Simulation summary

| compound | space group | system | theory | remark | result | observed |
|---|---|---|---|---|---|---|
| CaSb2O4 | C2/m | sheet, 2 monolayers | r²SCAN+rVV10 | - | cleaving energy 0.32 J/m^2 | - |
| SnInF5 | Immm | - | r2SCAN | - | theoretical E_g 2.81 eV | - |
| HfGe2Si3N8 | Cc | - | PET-MAD-S 1.6 (machine-learned potential) | - | volume 12.0 Å^3/atom | - |
| Sc5KS8 | C2/m | - | r2SCAN | - | mean K Bader volume 24.1 Å3; mean Sc Bader volume 10.1 Å3; mean S Bader volume 30.2 Å3 | - |
| Co4B6O13 | I-43m | - | r²SCAN+U shifted to the HSE06 gap | - | photon energy hν at the 10 per micron onset of direct absorption 5.07 eV; absorption coefficient at 589 nm from direct transitions 0.00 per μm; ideal PCE at 0.5 μm absorber thickness (direct transitions only) 0.0 % | - |
| ScBiSbInO6 | R3 | - | PBEsol | - | volume 14.2 Å^3/atom | - |
| ordered SnTe0.5Se1.5 | Pm | T = 300 K | r²SCAN+rVV10 | - | lattice thermal conductivity κ_L 4.2 W m⁻¹ K⁻¹; isotopically pure lattice thermal conductivity 4.2 W m⁻¹ K⁻¹; lattice thermal conductivity at a crystallite size of 100 nm 2.9 W m⁻¹ K⁻¹; lattice contribution to the thermal diffusivity 2.9 mm²/s; constant-volume heat capacity 1.43 MJ/(m³ K); heat-capacity-weighted mean anharmonic linewidth relative to frequency (%) 2.0 | - |
| Cu2CdSiS2Se2 | Fmm2 | - | MACE-MPA-0 (machine-learned potential) | without LO-TO splitting | highest optical phonon frequency at Γ 425 cm⁻¹ | - |
| magnesium telluride | R-3m | - | HSE06 | - | theoretical E_g 1.82 eV | MgTe (phase not stated): band gap 3.49 eV |
| InZn2Mg6 | Immm | - | r2SCAN | - | imaginary dielectric function ε_2 (interband only) at 3 eV 5.5; imaginary dielectric function ε_2 (interband only) at 5 eV 1.2 | - |
| calcium zinc oxysulfide | P63mc | N dopant on an O site (NO) | HSE06 | - | (+/0) thermodynamic transition level above the valence band edge 0.45 eV; (+/0) thermodynamic transition level below the conduction band edge 3.59 eV; (0/−) thermodynamic transition level above the valence band edge 1.90 eV; (0/−) thermodynamic transition level below the conduction band edge 2.14 eV | - |
| GaAlPAs | R3m | on the lattice of InAlPAs | N12-SX | - | theoretical direct band gap 1.575 eV | - |
| ordered Sn0.5Ge0.5Se0.5Te1.5 | Cmc21 | - | r²SCAN+D3(BJ) | - | ρ_calc 6.082 g cm⁻³; mean nearest-neighbour distance 2.680 Å; lattice parameter a 4.080 Å; b-axis lattice constant 15.19 Å; length of lattice vector c 11.51 Å; average Sn-site bond length (8 nearest neighbors) 3.145 Å | - |
| SnAgMg | F-43m | - | PBEsol | - | mean density of states in a window of roughly ±0.2 eV centred on E_F 0.354 states/eV per atom; mean magnitude of the group velocity on the Fermi surface 9.947 10⁵ m/s; polycrystalline shear modulus in the Voigt-Reuss-Hill approximation 24.41 GPa; E_VRH 64.99 GPa; elastic stiffness constant C11 88.73 GPa; elastic stiffness constant C12 51.84 GPa | - |
| Pb2CdSnSe2S2 | Pm | +1.6% biaxial strain in the (100) plane | r2SCAN | - | elastic strain energy 2.445 meV atom⁻¹; average in-plane stress (σ_xx + σ_yy)/2 (tensile > 0) 0.897 GPa | - |
| C3H4I2O2 | P21/c | at 1.5 GPa | rVV10 | - | theoretical direct band gap 2.311 eV | - |